First-principles data

| compound | symmetry | method | result |
|---|---|---|---|
| tetragonal MnMoNb4 | P4/mmm, #123 | r2SCAN | modulus of rigidity (G) 73.7 GPa; E-modulus 197 GPa; ν 0.34; volumetric mass density 8.84 g cm⁻³; K 205 GPa; universal anisotropy factor AU 0.44 |
| tetragonal CeKSe4 | P4/nbm, #125 | r2SCAN+rVV10 | largest sphere-integrated spin magnetic moment 0.95 μ_B |